According to r2SCAN meta-GGA, In6LaPd4 (P-6m2, #187) has a g(E_F) of 0.37 per eV per atom.

At the r2SCAN meta-GGA level, Au4Cu15Pt (P4/mmm, #123) shows an ε″ (interband, 0.5 eV) of 179, an ε″ (interband, 0.75 eV) of 59, an ε″ (interband, 1 eV) of 23, an ε″ (interband, 1.25 eV) of 14, an ε″ (interband, 1.5 eV) of 9.7 and an ε″ (interband, 2 eV) of 10.

According to r2SCAN+rVV10, Ag2O7Sc4 (P6_3/mmc, #194) has a magnetic moment of 0.00 μB per atom.

According to r2SCAN meta-GGA, BaGaGeH (P3m1, #156) has a NN Ga–H separation of 1.72 angstrom, a NN Ga–Ge separation of 2.55 angstrom and a NN Ba–H separation of 2.58 angstrom.

According to HSE06+SOC, Al0.125Ga0.875As0.4375Sb0.5625/In0.5625Al0.4375As on InP(001) has a conduction-band offset (In0.5625Al0.4375As minus Al0.125Ga0.875As0.4375Sb0.5625) of -0.204 eV, a valence-band offset (Al0.125Ga0.875As0.4375Sb0.5625 minus In0.5625Al0.4375As) of 0.636 eV, a calculated band gap E_g of Al0.125Ga0.875As0.4375Sb0.5625 of 0.861 eV and a calculated band gap E_g of In0.5625Al0.4375As of 1.29 eV.

According to r2SCAN meta-GGA, SrRu2Ge2 (Fddd) has an ε″ (interband, 0.5 eV) of 38, an ε″ (interband, 0.75 eV) of 26, an ε″ (interband, 1 eV) of 24, an ε″ (interband, 1.25 eV) of 20, an ε″ (interband, 1.5 eV) of 16 and an ε″ (interband, 2 eV) of 14.

At the r2SCAN meta-GGA level, Fe2RhTi3 (P4/mmm, #123) shows an ε″ (interband, 0.5 eV) of 40, an ε″ (interband, 0.75 eV) of 38, an ε″ (interband, 1 eV) of 38, an ε″ (interband, 1.25 eV) of 28, an ε″ (interband, 1.5 eV) of 29 and an ε″ (interband, 2 eV) of 22.

At the r2SCAN meta-GGA level, N8Sc3Ti5 (R-3m, #166) shows a ΔH_f of -2.03 eV atom⁻¹.

According to r2SCAN meta-GGA, L12 LaSn3 (Pm-3m) (remark: without LO-TO splitting) has a highest optical phonon frequency at Γ of 141 cm⁻¹.

At the r2SCAN meta-GGA level, AlSiO3(OH) (P21/c) (at 600 K) shows a median phonon MFP for thermal transport of 9.5 nm, a median group velocity v_g of the heat carriers of 5.4 km/s and a median lifetime of heat-carrying phonons of 1.5 ps.

At the r2SCAN meta-GGA level, Ba3MgNbO9Ta (P3m1, #156) shows an avg. Bader charge (Ba) of 1.59 e, an avg. Bader charge (Mg) of 1.77 e, an avg. Bader charge (Ta) of 2.95 e, an avg. Bader charge (Nb) of 2.81 e and an avg. Bader charge (O) of -1.37 e.

According to r2SCAN with HSE06 band edges, F_O in GeLi4O4 (Cmcm, #63) (site 8f at 0 0.2 0.51, in the growth that favours it most) has an E_f(q = +1, E_F = E_VBM) of -1.94 eV, an E_f(q = 0, E_F = E_VBM) of 2.36 eV and an E_f(q = -1, E_F = E_VBM) of 6.84 eV.

According to DD-RSH-CAM, N_Ga in BGa7N8 (Cm, #8) (site 4b at 0.27 0.25 0.51) (remark: further charges may be stable) has an emission bandwidth at 300 K for hole capture by a center of charge 0 of 0.53 eV.

At the PBEsol+D3(BJ) level, Ag2CdSiTe4 (I-42m, #121) shows a m_e* of 0.05 mₑ.

According to r2SCAN meta-GGA, Sr5Pd2 (C2/c) has a NN Sr–Pd separation of 3.07 angstrom.

According to HSE06 hybrid DFT, FrH3Zn (P2_1/c, #14) has a calculated E_g^dir of 4.72 eV, a calculated E_g^SOC of 4.72 eV and a calculated direct band gap with SOC of 4.72 eV.

According to r2SCAN+rVV10, Pn-3m SiC2N4(100) on F-43m YNiSb(110), fit 2 has a shortest nearest-neighbor distance across the interface of 1.98 angstrom.

According to r2SCAN meta-GGA, the (112) surface of Co5P3Sr (Cmcm, #63) has a surface formation energy of 1.65 J m⁻².

At the PET-OMat-S (machine-learned potential) level, Rh2Ta (Cmmm, #65) shows a lowest ω_opt(Γ) (< 0 if imaginary) of 84.18 cm⁻¹.

At the r2SCAN meta-GGA level, the (331) surface of ScAuSi (F-43m) (remark: may be polar) shows a surface formation energy of 1.03 J m⁻².

At the r2SCAN meta-GGA level, CoRhSb2Zr2 (Pm, #6) shows an average Bader volume of Zr of 14.7 Å3, an average Bader volume of Co of 16.1 Å3, an average Bader volume of Rh of 21.3 Å3 and an average Bader volume of Sb of 25.8 Å3.

At the r2SCAN meta-GGA level, anhydrite (CaO4S) (Cmcm, #63) shows a V_zz(Ca) of -1.42 ×10²¹ V/m², an EFG asymmetry parameter η at the Ca site of 0.73, an unsigned quadrupole coupling constant (QCC) of Ca of 1.40 MHz, a highest NQR transition frequency for Ca of 0.283 MHz, a V_zz(S) of -0.56 ×10²¹ V/m² and an EFG asymmetry parameter η at the S site of 0.22.

At the r2SCAN+rVV10 level, HfP2S6 (R3, #146) shows a stiffness coefficient c11 of 70.5 GPa, a stiffness coefficient c12 of 20.4 GPa, a stiffness coefficient c13 of 2.0 GPa, a stiffness coefficient c33 of 29.2 GPa, a stiffness coefficient c44 of 7.7 GPa and a stiffness coefficient c14 of -0.5 GPa.

According to dielectric-dependent PBE0, the amorphous BeO0.61N0.26–InGaSb2 interface (remark: a learned potential made the glass; this method failed its lab check) has a calculated band gap of the dielectric of 6.585 eV.